Calculated properties

* monoclinic C10H8Br2CdCl2N2 (P21/c, monoclinic): r2SCAN+rVV10 occupation n_2p per C atom 2.8, occupied C 2p band center relative to the valence band maximum -4.67 eV, occupation n_4p per Br atom 5.0, occupied Br 4p band center relative to the valence band maximum -1.86 eV, occupation n_3p per Cl atom 5.7, occupied Cl 3p band center relative to the valence band maximum -1.06 eV
* cubic LaYO3 (Pm-3m, cubic): r²SCAN mean atomic volume 15.8 Å³ per atom
* (0 0 1)-oriented triclinic Ti15SiO32 surface (P1, triclinic), on: cation: r2SCAN+U E_ads(H2O) on a metal or metalloid ion -0.98 eV, E_ads(NH3) on a metal or metalloid ion -1.19 eV, adsorption energy difference (H2O minus NH3) at a metal or metalloid cation site 0.21 eV
* tetragonal CdZnSe2 (I-42d, tetragonal), point defect F_{Se}, at the chemical potential limit most favorable to the defect: r2SCAN+rVV10 with HSE06 band edges E_form at the VBM (q = +1) -0.07 eV, E_form at the VBM (q = 0) 1.74 eV, E_form at the VBM (q = -1) 3.10 eV
* LiLaIn2Cl6 (C2/m): HSE calculated smallest direct gap 3.89 eV, calculated energy gap including spin-orbit interaction 3.75 eV
* monoclinic CsVO2(SeO3) (P21, monoclinic): r²SCAN C46 -3.4 GPa
* triclinic Ni7Pt4 (P-1, triclinic): r²SCAN mean atomic volume 12.6 Å³ per atom
* tetragonal Sr2TiO3F2 (P4/nmm, tetragonal): r²SCAN Sr-projected mean phonon frequency 144 cm-1, Ti-projected mean phonon frequency 353 cm-1, O-projected mean phonon frequency 411 cm-1, F-projected mean phonon frequency 242 cm-1
* amorphous Ge14Se47Te39: r2SCAN+rVV10 (remark: a learned potential made the glass) volumetric mass density 4.894 g/cm3, Young modulus 17.055 GPa, average coordination number 2.340, average bond length d_avg 2.537 Å, formation energy E_f -0.024 eV per atom
* orthorhombic CsPbBr3: revTPSS C33 19.3 GPa, C44 5.1 GPa, C66 6.0 GPa
* tetragonal CaSc4Ni5 (P4/mmm, tetragonal): r²SCAN NN Sc–Ni separation 2.62 Å, NN Ca–Ni separation 3.05 Å
* fluorite-type PtSn2: HSE03 DOS within ~0.2 eV of EF 0.285 states/eV per atom, ⟨vF⟩ 10.29 10⁵ m/s